DFT results

Compound, Space group, Theory, Result
orthorhombic LaNi2Ga5 intermetallic, "Immm, no. 71", GGA-PBEsol, unit cell volume (Z = 2) 263.8 Å³
Ga3AlPAs3, Amm2, GGA-PBEsol, unit cell volume (16 atoms) 352.8 Å³
CeIrAl4Ga2, P4/mmm, GGA-PBEsol, unit cell volume 144.3 Å³; number of atoms in the cell 8
tetragonal LiBSiO4, "I-4, no. 82", r2SCAN meta-GGA, unit cell volume (Z = 2) 131.7 Å³
tetragonal CdNaPS4, "I-4, no. 82", MACE-MPA-0 (machine-learned potential), unit cell volume (14 atoms) 377.2 Å³
cubic ScMnRhPd intermetallic, "F-43m, no. 216", r2SCAN meta-GGA, volume of the conventional unit cell (Z = 4) 252.0 Å³
trigonal ZrHfS3Se, "P3m1, no. 156", DFT-LDA, unit cell volume 128.7 Å³; number of atoms in the cell 6
hexagonal V4GeSiN2, "P-6m2, no. 187", GGA-PBEsol, conventional cell volume 89.06 Å³; number of atoms in the cell 8